DFT results

compound & symmetry & system & theory & remark & result \\
\hline
Pm-3m MgAg(110) on F-43m ZnS(110) & - & - & r2SCAN+rVV10 & - & shortest nearest-neighbor distance across the interface 2.52 Å; interface dipole Δ -0.455 eV \\
Ge5 Ni3 Sr2 & No. 72 & - & r2SCAN & - & ρλ figure of merit along the worst transport axis 23.9 ×10⁻¹⁶ Ω m² \\
Rb2PdP2 & Cmcm & - & r2SCAN+rVV10 shifted to the HSE06 gap & - & calculated absorption threshold measured from the band-gap energy 0.58 eV; threshold energy for direct absorption of 10 per micrometer 2.40 eV; α at 589 nm (direct transitions only) 0.10 per μm; photovoltaic efficiency limit of a 0.5 μm film from direct optical transitions 12.4 % \\
N6 Y5 Zr1 & No. 12 & - & r2SCAN & - & bulk modulus 185 GPa \\
Au4 In8 Ti1 Zr3 & No. 139 & - & SevenNet-0 (machine-learned potential) & - & volume 21 Å3/atom \\
Na3 O8 Ru1 Tl3 & No. 12 & - & r2SCAN & - & net magnetization 0.11 T; electron spin polarisation at ε$_{F}$ -100 % \\
S4 Sr2 V1 & No. 11 & - & r2SCAN+rVV10 & - & m*$_{DOS}$ (electrons) 11 m₀; 300 K effective density of conduction-band states N$_{C}$ 8.9e+20 cm⁻³; spacing of the two lowest conduction bands in the spin channel of the CBM 0.01 eV; hole mass 3.2 m₀; valence-band density-of-states effective mass 4.4 m₀; effective density of states in the valence band at 300 K 2.3e+20 cm⁻³ \\
Rh1 Sr1 Zr1 & No. 129 & - & r2SCAN & - & imaginary part of the interband dielectric function at 0.5 eV 11; imaginary part of the interband dielectric function at 0.75 eV 14; imaginary part of the interband dielectric function at 1 eV 24; imaginary part of the interband dielectric function at 1.25 eV 23; imaginary part of the interband dielectric function at 1.5 eV 19; imaginary part of the interband dielectric function at 2 eV 12 \\
C16H12N2O8PtS4 & P-1 & at 6 GPa & LDA & - & effective mass of electrons 1.00 m₀ \\
Na3Sr2YbBi3 & Amm2 & - & r2SCAN+rVV10 & - & solar-weighted absorptance of an optically thick sample 64 %; daylight transmittance of a 10 nm film 34 %; width of the hyperbolic region 0.00 eV; average interband ε₂ between 800 and 2500 nm 2.0 \\
CdSnP$_{2}$ chalcopyrite & - & Li at the Cd position & r2SCAN+rVV10 with HSE06 band edges & - & acceptor ionization energy (0/-) 0.03 eV; trap depth E$_{c}$ − E$_{t}$ (0/-) 1.17 eV \\
C$_{17}$H$_{14}$O$_{8}$ & No. 2 & - & r2SCAN+rVV10 & - & average Bader charge of C 0.46 e; average Bader charge of H 0.12 e; average Bader charge of O -1.17 e \\
Cs1 Gd1 Te3 Zn1 & No. 63 & - & r2SCAN+rVV10 & - & net magnetization 0.0 μB per atom \\
Hg3 Mg1 Te4 & No. 215 & Li at the Mg position, at the defect's most favorable μ limit & r2SCAN+rVV10 with HSE06 band edges & - & charge-state +1 formation energy (E$_{F}$ at the VB maximum) 0.96 eV; charge-state 0 formation energy (E$_{F}$ at the VB maximum) 0.70 eV; charge-state -1 formation energy (E$_{F}$ at the VB maximum) 0.73 eV \\
Ag1 Au1 Ba1 Si1 Te4 & No. 5 & - & r2SCAN & - & r2SCAN gap without SOC 0.26 eV \\
melt-quenched amorphous O$_{66.67}$Sn$_{33.33}$ & - & - & r2SCAN+rVV10 & a learned potential made the glass & harmonic c$_{V}$ at 500 K 0.441 J/(g K); harmonic c$_{V}$ at 600 K 0.456 J/(g K) \\
Ga3 In2 Sn2 & No. 2 & - & r2SCAN & - & width of the hyperbolic region 0.00 eV; average interband ε₂ between 800 and 2500 nm 85 \\
Cl4 H1 Ni1 & No. 2 & - & r2SCAN+U+rVV10 & - & volume 21 Å3/atom \\
Nb2 O6 Pd1 & No. 15 & - & r2SCAN & - & B/G ratio 2.95; longitudinal wave velocity 5.79 km s⁻¹; sound velocity v$_{T}$ (shear mode) 2.80 km s⁻¹; average sound speed v$_{avg}$ 3.14 km s⁻¹; Θ$_{D}$ 397 K; minimal lattice thermal conductivity (k$_{min}$) 1.1 W/m·K \\
Se1 Ti3 & No. 63 & - & PBEsol & - & volume 16 Å3/atom \\
NaCoF6 & R-3m & - & r2SCAN+SOC & - & F orbital moment for magnetization along the c axis 0.003 μ_B; orbital moment per Co atom (M ∥ a) 0.049 μ_B; orbital moment per F atom (M ∥ a) 0.004 μ_B \\
Fe1 Hf1 Sb1 & No. 189 & - & r2SCAN & - & Hf 5d contribution to N(E$_{F}$) in states per eV per Hf atom 0.54; Fe 3d contribution to N(E$_{F}$) in states per eV per Fe atom 0.55; Sb 5s contribution to N(E$_{F}$) in states per eV per Sb atom 0.009; Sb 5p contribution to N(E$_{F}$) in states per eV per Sb atom 0.075 \\
O8 Sr1 Ti4 & No. 2 & - & r2SCAN+U and HSE06 & - & optical dielectric constant 3.94; ionic part of the relative permittivity 20.1; refraction index 1.98; linear birefringence 0.565; below-bandgap Fresnel reflectance 0.109; clamped-ion polarisability 22.0 Å³ per formula unit \\
Ag1 Ba1 F6 Pd1 & No. 1 & - & r2SCAN & - & elastic stiffness constant C$_{44}$ 22.0 GPa; elastic stiffness constant C$_{55}$ 20.4 GPa; elastic stiffness constant C$_{66}$ 19.1 GPa; elastic stiffness constant C$_{14}$ 2.3 GPa; elastic stiffness constant C$_{15}$ 2.6 GPa; elastic stiffness constant C$_{16}$ -1.2 GPa \\